- 2H-CuGaO2 [P63/mmc]: r²SCAN with spin–orbit coupling (remark: The undoped crystal's own electrons and holes change the coefficient by 10 μV/K or more up to 10¹⁸ per cm³ at 900 K, and the second set's often at heavier doping and lower temperature too. Those values hang on the gap, and on giving electrons and holes the same relaxation time. r2SCAN usually makes a gap too narrow. HSE06 gives these bands a gap of 2.44 eV) undoped conductivity over relaxation time (900 K) 0.0072 ×10¹⁸ per Ω m s
- P4/mbm Ta3B2(100) on Pm-3m LaPd3(111): r²SCAN+rVV10 work of separation 3.29 J/m², shortest distance across 2.19 Å, contact potential 0.532 eV
- La4PdO7 [C2/m]: r²SCAN with spin–orbit coupling r2SCAN gap with the coupling 0.71 eV
- VFeSi [P-62m], (102)-oriented surface: DFT (r2SCAN) surface energy 2.22 J/m2
- ScIn2VO6 [R3]: r²SCAN+U Curie Weiss temperature -3.5 K
- SrPt4Ge12 [Im-3]: DFT (r2SCAN) absorption of a small sphere in water (400 to 700 nm) 15 μm²/μm³, absorption of a small sphere in water (700 to 1350 nm) 5.3 μm²/μm³
- Al2GeSb2SiO12 [Cmm2]: r²SCAN+rVV10 volume 9.5 Å³/atom
- Mn3O4F2 [P21/c]: r²SCAN+U energy above hull 55 meV/atom, density 4.76 g/cm³
- V2ZnGa [P4/mmm]: DFT (r2SCAN) electrons per atom (filled shells, V 3d) 4.0, band centre from the Fermi level (filled shells, V 3d) -1.84 eV, electrons per atom (filled shells, Zn 3d) 9.9, band centre from the Fermi level (filled shells, Zn 3d) -7.72 eV, electrons per atom (filled shells, Ga 4s) 1.3, band centre from the Fermi level (filled shells, Ga 4s) -7.45 eV
- Sr2CaV2O8 [R-3m], electrons: r²SCAN with spin–orbit coupling Seebeck coefficient at 900 K (doping 1e+18 per cm³) -808 μV/K, Seebeck coefficient at 900 K (doping 1e+19 per cm³) -610 μV/K, Seebeck coefficient at 900 K (doping 1e+20 per cm³) -412 μV/K, Seebeck coefficient at 900 K (doping 1e+21 per cm³) -215 μV/K
- BiNb4Se8 [Imm2]: DFT (r2SCAN) net spin moment (with spin-orbit coupling) 0.47 μB per formula unit
- AlGa5N6 [R3]: DFT (r2SCAN) transverse speed of sound in a polycrystal 4.524 km/s, elastic Debye temperature 667.8 K
- Na2NbBr4I2 [I4/mmm]: PET-OMat-S (machine-learned potential) (remark: without LO-TO splitting) highest zone-center phonon frequency 238 cm-1
- Mg2Pd9Ag [P4/mmm]: DFT (r2SCAN) (remark: metallic, and in good metals electrons carry most of the heat) bulk over shear modulus 3.42, longitudinal sound speed 4.53 km/s, transverse sound speed 2.08 km/s, mean sound speed 2.34 km/s, Debye temperature 281 K, minimum lattice thermal conductivity 0.79 W/(m K)
- ordered Ga0.75Al0.25P [I-42m], Ga_{i} center: hybrid DFT (HSE06) transition level above valence band (+1/0) 2.24 eV, transition level below conduction band (+1/0) 0.04 eV
- Sc4Pd2Ga5 [P2/m]: DFT (r2SCAN) mean Bader charge (Sc) 1.52 e, mean Bader charge (Pd) -1.31 e, mean Bader charge (Ga) -0.69 e
- Ta2MoN3 [P-62c]: DFT (PBEsol) lowest optical phonon at the zone centre (negative if imaginary) 135.2 cm⁻¹
- YScNiCu [Amm2]: DFT (r2SCAN) plasma frequency 3.92 eV, rms Fermi velocity 4.19 ×10⁵ m/s, resistivity times mean free path 14.4 ×10⁻¹⁶ Ω m², lowest plasma frequency 2.97 eV, highest plasma frequency 4.40 eV, resistivity times mean free path along best axis 11.7 ×10⁻¹⁶ Ω m²
- CaLuNi2Al4 [Amm2]: DFT (r2SCAN) formation energy -0.57 eV/atom
- HfZrTiNi3PdAs4 [Pm]: DFT (r2SCAN) plasma frequency 0.86 eV, rms Fermi velocity 1.86 ×10⁵ m/s, resistivity times mean free path 132 ×10⁻¹⁶ Ω m², lowest plasma frequency 0.60 eV, highest plasma frequency 1.05 eV, resistivity times mean free path along best axis 84.1 ×10⁻¹⁶ Ω m²
- MnCo3Si4 [R3]: hybrid DFT (HSE06) calculated gap of one spin 1.91 eV
- NbW2Mo4 [Fmmm], (110) surface, 5.1 Å film: hybrid DFT (HSE06) work function 4.13 eV
- InSb2Se3 [P-3m1]: r²SCAN+rVV10 percent change of axes for 1 percent of volume (a) 0.04, percent change of axes for 1 percent of volume (c) 0.92
- I4/mmm Ba4Sb2O(101) grown on P-1 Mg2V2O7(010): r²SCAN+rVV10 work of separation 0.884 J/m², shortest distance across 2.54 Å, interface dipole -2.38 eV
- Sc3Cu4Si4 [Immm]: DFT (r2SCAN) superconducting temperature at other mu star (0.10) 0.00 K, superconducting temperature at other mu star (0.16) 0.00 K
- BaMnS2 [Cmcm]: r²SCAN+rVV10 energy above hull 0.0 meV/atom, cohesive energy 4.78 eV/atom, density 4.27 g/cm³; vs lab value: BaMnS2 (SrZnO2 type, Pnma): density 4.11 g/cm³ (pycnometry)
- K3NbS4 [Pnma]: r²SCAN+rVV10 rms displacement at 298 K (S, a) 0.145 Å, rms displacement at 298 K (S, b) 0.170 Å, rms displacement at 298 K (S, c) 0.159 Å
- defect chalcopyrite zinc indium selenide: r²SCAN+rVV10 and r²SCAN electron Frohlich coupling 0.417, electron polaron binding 11 meV, electron polaron mass 0.15 m_e, hole Frohlich coupling 0.853, hole polaron binding 22 meV, hole polaron mass 0.63 m_e
- Hf4CoNi3Ge4 [I-42m]: OFR2 density of states within about 0.4 eV of the Fermi level 0.620 states/eV per atom
- C18H14O2 [P-1]: r²SCAN+rVV10 volume 8.9 Å³/atom
- Tl3La(BO3)4 [R32]: DFT (r2SCAN) mean Bader charge (Tl) 1.78 e, mean Bader charge (La) 2.29 e, mean Bader charge (B) 2.41 e, mean Bader charge (O) -1.44 e
- Mg4NiO5 [Immm], temperature: 300: Boltzmann equation in PET-OMat, on a structure that the potential relaxed and DFT didn't mean lattice thermal conductivity at 300 K by the Boltzmann equation in a learned potential 23.36 W/(m K), lattice thermal conductivity in its best direction at 300 K by the Boltzmann equation in a learned potential 28.57 W/(m K), lattice thermal conductivity in its worst direction at 300 K by the Boltzmann equation in a learned potential 20.12 W/(m K), ratio of the best direction's lattice thermal conductivity to the worst's at 300 K by the Boltzmann equation in a learned potential 1.42, mean lattice thermal conductivity with one isotope of each element at 300 K by the Boltzmann equation in a learned potential 24.58 W/(m K), mean width of the phonons, as a share of their frequency, at 300 K by the Boltzmann equation in a learned potential 1.11 %